DFT results

According to r2SCAN+rVV10, the strontium calcium cadmium phosphide SrCaCdP<sub>2</sub> (space group Cmc2<sub>1</sub>) (at 600 K) has a frequency at 50% cumulative lattice thermal conductivity for 100 nm grains of 50 1/cm and a frequency at 90% cumulative lattice thermal conductivity for 100 nm grains of 162 1/cm.
At the r2SCAN+rVV10 level, the cesium gadolinium sulfide CsGdS<sub>2</sub> (space group R-3m) (at 600 K) shows a frequency at 50% cumulative lattice thermal conductivity for 100 nm grains of 55 1/cm and a frequency at 90% cumulative lattice thermal conductivity for 100 nm grains of 112 1/cm.